Cr<sub>2</sub>O<sub>3</sub> (chromia) (No. 167)
functional: PBEsol+U
largest single-site spin moment (m<sub>max</sub>): 2.927 Bohr magnetons
expt.: ordered moment 2.8 μB (for Cr, 4.2 K)

ordered Sr<sub>2</sub>Zr<sub>0.5</sub>Ti<sub>0.5</sub>MnO<sub>6</sub> (No. 139)
functional: LDA
remark: not the ground state
largest single-site spin moment (m<sub>max</sub>): 2.545 Bohr magnetons

TiSn<sub>2</sub>S<sub>4</sub>Se<sub>2</sub> (No. 156), neutral Se vacancy (next to 3 Ti), 36-atom host supercell
functional: PBEsol0
largest single-site spin moment (m<sub>max</sub>): 0.652 Bohr magnetons

VCo<sub>6</sub>PO<sub>12</sub> (No. 1)
functional: PBE+U
largest single-site spin moment (m<sub>max</sub>): 2.490 Bohr magnetons